Calculated properties

Crystal & Symmetry & System & Functional & Calculated surface bandgap E$_{g}$ [eV] \\
\hline
CsNaMoO4·2H2O & P212121 & (101) surface, ending in O over Cs & r²SCAN & 4.95 \\
SnTe2S6 & C2/m & (100) surface, ending in Te over 2 S & r2SCAN+rVV10 & 0.88 \\
perovskite SrHfS$_{3}$ & - & (100) surface plane, 2 S termination above Sr & r²SCAN & 1.82 \\